Calculated properties

Crystal  Space group  Functional  n(Nd 5d) per atom summed over filled states  DOS-weighted average of E − E_F over occupied Nd 5d states [eV]  n(Zr 4d) per atom summed over filled states  DOS-weighted average of E − E_F over occupied Zr 4d states [eV]  n(Ni 3d) per atom summed over filled states  DOS-weighted average of E − E_F over occupied Ni 3d states [eV]
Nd5Zr3Ni16As12  #189  r2SCAN meta-GGA  2.4  -3.09  3.2  -3.06  8.9  -2.02